DFT results

crystal  symmetry  system  method  remark  result  experiment
hexagonal YN  #194  -  r2SCAN with spin–orbit coupling  -  undoped thermopower S at 600 K with relaxation time inversely proportional to the DOS 34 μV K⁻¹; undoped thermopower S at 900 K with relaxation time inversely proportional to the DOS -39 μV K⁻¹  -
orthorhombic Er2Co2Al  #71  -  r²SCAN  -  first-neighbor distance r(Co–Co) 2.27 Å; nearest-neighbour bond length d(Co–Al) 2.54 Å; nearest-neighbour bond length d(Er–Co) 2.88 Å  -
V2RhC  P63/mmc  -  r²SCAN  -  elastic tensor component C11 427 GPa; elastic tensor component C12 176 GPa; elastic tensor component C13 162 GPa; elastic tensor component C33 474 GPa; elastic tensor component C44 86.2 GPa  -
sphene (CaTiSiO5)  #15  Si vacancy, in the growth that favours it most  r2SCAN with HSE06 band edges  further charges may be stable  formation energy (charge -2, Fermi level at VBM) 9.45 eV; formation energy (charge -3, Fermi level at VBM) 11.81 eV; formation energy (charge -4, Fermi level at VBM) 13.78 eV  -
tetragonal MgF2  -  +1% biaxial strain in the (110) plane  r2SCAN+D3(BJ)-ATM  -  average electronic part of the relative permittivity 1.949; polarization-averaged long-wavelength refractive index 1.396  unstrained MgF2 (P42/mnm): refractive index 1.39 (at 500 nm, wavelength approximate); unstrained MgF2 (rutile, P42/mnm): electronic permittivity 1.91
ZnB2S4O16  P21/c  -  r²SCAN  -  n(O 2p) per atom summed over filled states 4.8; centre of gravity of the occupied O 2p states with respect to the top of the valence band -3.27 eV  -
monoclinic Na3Ca2RuO6  #12  -  r²SCAN  -  distance to the convex hull 0.0 meV per atom; energy of cohesion 4.71 eV atom⁻¹; crystal density 3.82 g/cm³  -
orthorhombic SrMgZn2F8  #65  +2.4% biaxial strain in the (001) plane  LDA  -  calculated direct band gap 4.558 eV  -
rhombohedral AlSiP  #160  -  r2SCAN shifted to the HSE06 gap  -  calculated offset of the absorption onset above the band gap 0.88 eV; optical absorption edge at 10 μm⁻¹ (direct transitions only) 3.12 eV; α_direct at λ = 589 nm 0.00 per μm; limiting efficiency of a 0.5-micrometre-thick solar cell based on the direct absorption spectrum 5.2 %  -
rhombohedral PbBrCl  #166  -  r2SCAN+rVV10 shifted to the HSE06 gap  -  n_∞ 2.11; high-frequency dielectric constant ε_∞ 4.46; refractive index at 589 nm 2.20; long-wavelength refractive-index anisotropy 0.106; optical birefringence at 589 nm 0.119; Abbe number (ν_d) 18  -
rhombohedral Ti2GaN  #160  -  r²SCAN  -  imaginary part of the interband dielectric function at 3 eV 14; imaginary part of the interband dielectric function at 5 eV 15  -
Cu3Au-type CrPt3  -  -  r2SCAN+rVV10  -  N(E) within ~0.4 eV of E_F 1.079 states/eV per atom; spin polarisation near the Fermi level 50.89 %; largest local spin magnetic moment μ_spin 3.106 μ_B  ordered moment 2.22 μB (for Cr, 300 K, ordered alloy)